orthorhombic Ba$_2$S$_2$Se$_2$Sn in Ama2; PBEsol, with HSE06's band energies; momentum relaxation time of holes 9 fs; hole mobility from full matrix elements, along the best axis 19 cm²/(V s); size of the Seebeck coefficient with 10¹⁸ holes per cm³, by that model 510 μV/K; holes' density-of-states mass on HSE06's bands 1.09 mₑ; weighted electron mobility, the mobility times the density-of-states mass to the power 3/2 12 cm²/(V s); weighted hole mobility, the mobility times the density-of-states mass to the power 3/2 16 cm²/(V s)